Computed values

With PET-MAD-S 1.6 (machine-learned potential), we obtain for TaTeS3 in Ama2, No. 40 a highest zone-centre vibration of the computed cell of 390.9 cm⁻¹.